Simulation summary

Cm2Sn2O7 (Fd-3m) / r²SCAN / largest spin moment within a sphere: 6.35 μB / mean spin splitting in the top 1 eV of filled states: 0.087 eV / mean spin splitting in the bottom 1 eV of empty states: 0.011 eV / best other order less best altermagnet: -0.1 meV per magnetic atom
orthorhombic As2CrNi (No. 58) / r²SCAN / largest spin moment within a sphere: 2.74 μB / best other order less best altermagnet: -15 meV per magnetic atom
TlCuRhCl6 (C2) / r2SCAN+U+rVV10 / largest spin moment within a sphere: 0.58 μB
monoclinic As6Cs3PaU2 (No. 12) / r2SCAN+rVV10 / largest spin moment within a sphere: 1.67 μB
monoclinic Cu2PaRb2Se4 (No. 12) / r2SCAN+rVV10 / largest spin moment within a sphere: 0.98 μB
Ba4Mn2O7 (Cmce) / r2SCAN+U / largest spin moment within a sphere: 3.23 μB / best other order less best altermagnet: -86 meV per magnetic atom
rhombohedral Ce2F4Se (No. 166) / r2SCAN+U / largest spin moment within a sphere: 0.95 μB
rhombohedral CuS2V (No. 160) / r²SCAN / largest spin moment within a sphere: 1.18 μB